PBE predicts that CsICl2 (R-3m) has a volume of the conventional unit cell (hexagonal axes, Z = 3) of 463.6 Å³.
SevenNet-0 (machine-learned potential) gives SrSiF<sub>6</sub> (R-3) a volume of the conventional unit cell (hexagonal axes) of 387.3 Å³ and a number of formula units Z of 3.
r2SCAN predicts that B5C2 (Aea2) has a volume of the conventional unit cell of 394.8 Å³ and a number of atoms in the cell of 56.
PBEsol gives MnRu<sub>5</sub>Co<sub>6</sub> (Cmmm) a volume of the conventional unit cell of 276.6 Å³ and a number of atoms in the cell of 24.
r2SCAN predicts that Li<sub>5</sub>Mn<sub>3</sub>As<sub>4</sub> (P-43m) has a volume of the conventional unit cell of 215.3 Å³ and a number of formula units Z of 1.
PBE0 predicts that cubic Hf<sub>3</sub>N<sub>4</sub> (I-43d) has a volume of the conventional unit cell (Z = 4) of 300.2 Å³ and a volume per atom of 10.72 Å³.
PET-OMat-S (machine-learned potential) predicts that ZrNiSi (Imm2) has a volume of the conventional unit cell (Z = 4) of 181.5 Å³.
r2SCAN predicts that Rb<sub>4</sub>Cu<sub>8</sub>ScGa<sub>11</sub>O<sub>24</sub> (P2/m) has a volume of the conventional unit cell (Z = 1) of 565.4 Å³ and a volume per atom of 11.78 Å³.
MACE-MPA-0 (machine-learned potential) gives Ni7Si4 (P-6m2) a volume of the conventional unit cell of 127.5 Å³, a number of formula units Z of 1 and a volume per atom of 11.59 Å³.
PBEsol predicts that B2 NiMn (Pm-3m) has a volume of the conventional unit cell (2 atoms) of 23.75 Å³.
r2SCAN+SOC predicts that WMoGe<sub>2</sub>Si<sub>2</sub> (Amm2) has a volume of the conventional unit cell of 170.5 Å³, a number of formula units Z of 2 and a volume per atom of 14.21 Å³.
r2SCAN predicts that MgCd<sub>3</sub>S<sub>2</sub>Te<sub>2</sub> (Cm) has a volume of the conventional unit cell of 467.3 Å³ and a number of formula units Z of 2.
PBEsol gives NiIn6Bi2 (P-62m) a volume of the conventional unit cell of 225.2 Å³ and a number of formula units Z of 1.
HSE06 gives K6O2Se (P-31m) a volume of the conventional unit cell of 290.8 Å³, a number of atoms in the cell of 9 and a volume per atom of 32.31 Å³.
r2SCAN+rVV10 predicts that Cs<sub>2</sub>AgCl<sub>3</sub> (P6<sub>3</sub>/mmc) has a volume of the conventional unit cell of 433.1 Å³, a number of formula units Z of 2 and a volume per atom of 36.09 Å³.
PBEsol predicts that K<sub>4</sub>PbO<sub>3</sub> (P-1) has a volume of the conventional unit cell of 370.9 Å³ and a number of formula units Z of 2.